Simulation summary

* ordered ZrTe₀.₇₅Se₀.₂₅ (space group Pm, no. 6): mBEEF (remark: doubtful: the cell and its end members may not have kept one structure) energy of mixing from ZrTe and ZrSe in the Pnma structure 17.52 meV/atom